At the MACE-MPA-0 (machine-learned potential) level, CaGe2 [P63mc] shows a cell volume V (Z = 2) of 142.3 Å³.
At the PET-OMat-S (machine-learned potential) level, RuNi [R-3m] shows a cell volume V (hexagonal axes) of 74.77 Å³, a number of formula units Z of 3 and a volume per atom of 12.46 Å³.
According to TM, PrAuAl3 [I4mm] has a cell volume V of 199.4 Å³ and a number of atoms in the cell of 10.
According to MACE-MPA-0 (machine-learned potential), Pt5AlP [P4/mmm] has a cell volume V (Z = 1) of 106.5 Å³.
At the r2SCAN meta-GGA level, LuGa3O6 [Pna21] shows a cell volume V (40 atoms) of 453.6 Å³.
At the DFT (PBEsol) level, Ba2UCdO6 [Fm-3m] shows a cell volume V (40 atoms) of 635.7 Å³.
According to r2SCAN meta-GGA, InGaSe2 [P-1] has a cell volume V (8 atoms) of 222.7 Å³.
At the vdW-DF2 level, Li2HfN2 [P-3m1] shows a cell volume V of 51.85 Å³, a number of formula units Z of 1 and a volume per atom of 10.37 Å³.